First-principles data

r2SCANh predicts that W4PoTe11O48 (#2) has an atomic volume of 11.8 Å3/atom.